Simulation summary

formula, space group, case, theory, max. atomic spin moment m_s [μ_B]
LaCrOSe2, C2/m, "(010) surface, 7.7 Å film", HSE06, 3.532